Simulation summary

At the GGA-PBEsol level, NbCrMo in Imma shows a cell volume V of 181.8 Å³, a number of formula units Z of 4 and a volume per atom of 15.15 Å³.

According to r²SCAN+rVV10, MgRhH in P4/mmm has a unit cell volume (12 atoms) of 130.4 Å³ and a volume per atom of 10.87 Å³.

According to r²SCAN+U, Ti15VO24 in P1 has a cell volume of 430.8 Å³ and a number of formula units Z of 1.

According to r²SCAN, wadeite-type Rb2HfSi3O9 has a cell volume of 439.8 Å³, a number of atoms in the cell of 30 and a volume per atom of 14.66 Å³.

According to r²SCAN, Pb2MgO3 in Pnma has a unit cell volume (24 atoms) of 409.2 Å³.

At the rev-vdW-DF2 level, PtZnO2 in P4/nmm shows a volume of the unit cell (8 atoms) of 99.02 Å³.

At the r²SCAN level, InGa3Al4N8 in P3m1 shows a unit cell volume of 182.1 Å³, a number of formula units Z of 1 and a volume per atom of 11.38 Å³.

According to GGA-PBEsol, O3-NaCoO2 in R-3m has a cell volume (hexagonal axes, Z = 3) of 111.3 Å³.

According to PBE+U, Li2MnV3O8 in P31c has a cell volume V (28 atoms) of 301.0 Å³.

At the optB88-vdW level, body-centered cubic Ag3PO4 shows a unit cell volume of 222.4 Å³, a number of formula units Z of 2 and a volume per atom of 13.90 Å³.

According to r²SCAN, Mn3Pb3Se5Te in P3m1 has a unit-cell volume of 305.2 Å³, a number of atoms in the cell of 12 and a volume per atom of 25.43 Å³.

According to GGA-PBEsol, GaAl2BAs4 in Cm has a unit-cell volume (Z = 2) of 326.0 Å³.

According to r²SCAN, Hf3TaMn2Au18 in I4mm has a volume of the unit cell of 860.8 Å³, a number of formula units Z of 2 and a volume per atom of 17.93 Å³.

According to r²SCAN, Nb2PtC in P63/mmc has a unit cell volume (8 atoms) of 114.6 Å³.

According to r²SCAN+rVV10, anti-Ruddlesden-Popper Sr4Sb2O in I4/mmm has a volume of the unit cell of 422.9 Å³ and a number of formula units Z of 2.

According to AFQMC, cubic perovskite NaNbO3 has a unit cell volume of 61.02 Å³ and a number of formula units Z of 1.

At the CHGNet 0.3.0+D3(BJ) (machine-learned potential) level, InS in P6_3/mmc shows a volume of the unit cell (8 atoms) of 208.6 Å³.

At the DFT-LDA level, AuNCO in Pm (remark: doubtful: it relaxed to a cell whose proportions differ from the given one's by over 8%) shows a unit cell volume (8 atoms) of 105.0 Å³.

According to r²SCAN+D3(BJ), Mg3SnSe4 in I-42m has a conventional cell volume (16 atoms) of 457.3 Å³.

At the r²SCAN level, Ag2CdO4 in I41/a shows a conventional cell volume (28 atoms) of 346.4 Å³.

According to PET-OMAD-S (machine-learned potential), LaBi in Fm-3m has a conventional cell volume of 286.4 Å³ and a number of formula units Z of 4.

According to vdW-DF2, chalcopyrite AgAlS2 in I-42d has a cell volume (16 atoms) of 369.6 Å³.

According to r²SCAN, Ga7As4Sb3 in R3 has a unit cell volume (hexagonal axes, Z = 3) of 1059 Å³.

According to r²SCAN+rVV10, KInZrBr6 in R3 has a volume of the unit cell (hexagonal axes) of 864.3 Å³ and a number of formula units Z of 3.

According to r²SCAN, WN2 in Fd-3m has a cell volume of 614.9 Å³ and a number of formula units Z of 8.

According to MEAM (force field), FePt3 in P4/mmm has a volume of the conventional unit cell (Z = 1) of 56.80 Å³.

According to r²SCAN, Bi4Se3 in R-3m has a cell volume (hexagonal axes) of 665.4 Å³ and a number of atoms in the cell of 21.

At the r²SCAN+U+rVV10 level, Cs2NaMoBr6 in Fm-3m shows a conventional cell volume of 1308 Å³ and a number of atoms in the cell of 40.

According to r²SCAN, Cd3MnSe4 in I-42m has a unit-cell volume of 446.4 Å³, a number of formula units Z of 2 and a volume per atom of 27.90 Å³.

At the PET-OMat-S (machine-learned potential) level, PdPtNi6 in P4/mmm shows a unit cell volume (8 atoms) of 96.45 Å³.

According to r²SCAN+U, MnZr4(PO4)6 in R-3 has a unit cell volume (hexagonal axes) of 1496 Å³ and a number of formula units Z of 3.

According to r²SCAN, AgMn4O8 in P2/m has a conventional cell volume of 273.5 Å³ and a number of atoms in the cell of 26.